{"formula": "Li3BaCd2P3", "sg": "R3m, #160", "xc": "DFT-HSE06", "computed band gap [eV]": 1.49}
{"formula": "KNaMn4P4", "sg": "P4/mmm", "xc": "DFT-r2SCAN", "computed band gap [eV]": 0.00}
{"formula": "Sr2NiRuO6", "sg": "I4/m, #87", "xc": "DFT-r2SCAN", "density ρ [g cm⁻³]": 6.05, "decomposition energy ΔEd (compound minus competing phases) [meV/atom]": 43, "cohesion energy [eV atom⁻¹]": 5.17, "N(EF) [per eV per atom]": 0.56}
{"formula": "Ga2SiBr6", "sg": "P-1, #2", "xc": "r2SCAN+D4", "computed minimum direct band gap [eV]": 3.29}
{"formula": "boron oxide", "sg": "P32, #145", "lab value": "B2O3 (phase not stated): formation enthalpy = -1273.5 kJ/mol, or -2.6398 eV/atom (298.15 K)", "xc": "DFT-PBEsol", "ΔHf [eV atom⁻¹]": -2.44}
{"formula": "ordered Ga0.5Sc0.5N", "sg": "P3m1, #156", "xc": "DFT-PBEsol", "lowest q = 0 optical phonon frequency ν_opt (minus sign if imaginary) [1/cm]": 94.17, "average κL at room temperature [W/(m·K)]": 51.28, "basal-plane (⊥ c) lattice thermal conductivity at room temperature [W/(m·K)]": 60.61, "c-axis lattice thermal conductivity at room temperature [W/(m·K)]": 32.62, "orientation-averaged phonon thermal conductivity at room temperature for isotopically pure material [W/(m·K)]": 53.36}
{"formula": "body-centered cubic lithium", "lab value": "Li (phase not stated): electron–phonon coupling constant = 0.41 (empirical, from tunnelling, Tc and specific heat)", "xc": "DFT-r2SCAN", "electron-phonon coupling strength λ": 0.432, "electron mean free path λ (300 K) [nm]": 12.90}
{"formula": "B1 hafnium nitride", "lab value": "a = 4.518 Å (fcc), density = 13.8 g/cm³", "xc": "DFT-PBEsol", "unit-cell parameter a [Å]": 4.490, "density ρ [g cm⁻³]": 14.12, "average distance from each atom to its closest neighbor [Å]": 2.245, "average distance d_avg from N to the 6 nearest atoms [Å]": 2.245}
{"formula": "Hf3ZrO4Se4", "sg": "R3", "xc": "r2SCAN with independent particles and HSE06's gap, at long wavelengths", "Δn(ω→0) in the IPA": 0.014, "zero-frequency IPA refractive index n(0)": 2.69}
{"formula": "Mo4IrPt3", "sg": "Pmm2, #25", "case": "tantalum-for-molybdenum substitution (Ta_{Mo}) (site 4 of 4), 6.25% Ta substitution", "xc": "DFT (LDA)", "remark": "doubtful: the average over energy may be far from the value at the Fermi level itself, and can even change the other way", "D(E) averaged from about 0.4 eV below to about 0.4 eV above EF [states/eV per atom]": 0.634}
{"formula": "Hf2CuAl", "sg": "P4/mmm, #123", "xc": "PET-OMat-S (machine-learned potential)", "lowest q = 0 optical phonon frequency ν_opt (minus sign if imaginary) [1/cm]": 85.43}
{"formula": "KAlSi", "sg": "P4/nmm, #129", "xc": "DFT-r2SCAN", "ΔHf [eV atom⁻¹]": -0.15}
{"formula": "Ga2GeSi3P2", "sg": "R3m", "xc": "DFT-r2SCAN", "density ρ [g cm⁻³]": 3.63, "cohesion energy [eV atom⁻¹]": 4.03}
{"formula": "Lu3CuZn2In3", "sg": "P-62m, #189", "xc": "DFT-r2SCAN", "density ρ [g cm⁻³]": 9.55, "cohesion energy [eV atom⁻¹]": 3.48, "N(EF) [per eV per atom]": 0.36}
{"formula": "alpha-Sn", "sg": "Fd-3m", "case": "+2.25% biaxial strain in the (110) plane", "xc": "PET-OMAD-S (machine-learned potential)", "E_strain [meV/atom]": 8.029, "average of the two in-plane principal stresses (tension taken as positive) [GPa]": 1.568}
{"formula": "Na23Ba6B30", "sg": "P4mm, #99", "xc": "DFT-r2SCAN", "V/N [A^3/atom]": 22.3}